r2SCAN meta-GGA gives Ba2Pd3Cu [R-3m] a reflectance (450 nm) of 45 %, a reflectance (550 nm) of 45 %, a reflectance (633 nm) of 50 % and a reflectance (650 nm) of 48 %.

r2SCAN meta-GGA gives Ag8Zn [I4/mmm] a reflectance (450 nm) of 93 %, a reflectance (550 nm) of 95 %, a reflectance (633 nm) of 96 % and a reflectance (650 nm) of 96 %.

r2SCAN meta-GGA predicts that ScRh5Al4 [P4/mmm] has a reflectance (450 nm) of 46 %, a reflectance (550 nm) of 46 %, a reflectance (633 nm) of 49 % and a reflectance (650 nm) of 49 %.

r2SCAN meta-GGA predicts that Mg8Pd2Cu [C2/m] has a reflectance (450 nm) of 69 %, a reflectance (550 nm) of 79 %, a reflectance (633 nm) of 80 % and a reflectance (650 nm) of 80 %.

r2SCAN meta-GGA gives ZrCo3B [Pm-3m] a reflectance (450 nm) of 54 %, a reflectance (550 nm) of 55 %, a reflectance (633 nm) of 49 % and a reflectance (650 nm) of 49 %.

r2SCAN meta-GGA predicts that MgZrPd2Ga2 [P-3m1] has a reflectance (450 nm) of 49 %, a reflectance (550 nm) of 44 %, a reflectance (633 nm) of 46 % and a reflectance (650 nm) of 48 %.

r2SCAN meta-GGA gives YZr2Ru3 [P4/mmm] a reflectance (450 nm) of 45 %, a reflectance (550 nm) of 46 %, a reflectance (633 nm) of 53 % and a reflectance (650 nm) of 54 %.

r2SCAN+rVV10 gives DyScSb [P4/nmm] a reflectance (450 nm) of 38 %, a reflectance (550 nm) of 37 %, a reflectance (633 nm) of 40 % and a reflectance (650 nm) of 40 %.

r2SCAN meta-GGA gives Ce2EuS2F4 [I4/mmm] a reflectance (450 nm) of 18 %, a reflectance (550 nm) of 15 %, a reflectance (633 nm) of 13 % and a reflectance (650 nm) of 13 %.

r2SCAN meta-GGA gives PdSnSe2 [Pmn2_1] a reflectance (450 nm) of 52 %, a reflectance (550 nm) of 48 %, a reflectance (633 nm) of 49 % and a reflectance (650 nm) of 49 %.

r2SCAN meta-GGA gives Ca4Rh7Sn6 [Im-3m] a reflectance (450 nm) of 54 %, a reflectance (550 nm) of 57 %, a reflectance (633 nm) of 54 % and a reflectance (650 nm) of 54 %.

r2SCAN meta-GGA gives SrIrAs2 [R-3m] a reflectance (450 nm) of 35 %, a reflectance (550 nm) of 37 %, a reflectance (633 nm) of 36 % and a reflectance (650 nm) of 35 %.

r2SCAN+rVV10 predicts that Y6BiSb5 [C2/m] has a reflectance (450 nm) of 39 %, a reflectance (550 nm) of 39 %, a reflectance (633 nm) of 40 % and a reflectance (650 nm) of 40 %.

r2SCAN meta-GGA predicts that Sr2Cu3GaAl4 [P-4m2] has a reflectance (450 nm) of 50 %, a reflectance (550 nm) of 66 %, a reflectance (633 nm) of 63 % and a reflectance (650 nm) of 62 %.

r2SCAN meta-GGA predicts that Sr2MgGa3Al4 [P-4m2] has a reflectance (450 nm) of 62 %, a reflectance (550 nm) of 59 %, a reflectance (633 nm) of 58 % and a reflectance (650 nm) of 58 %.

r2SCAN meta-GGA predicts that Mn4Co3Ni [I4/mmm] has a reflectance (450 nm) of 52 %, a reflectance (550 nm) of 49 %, a reflectance (633 nm) of 46 % and a reflectance (650 nm) of 46 %.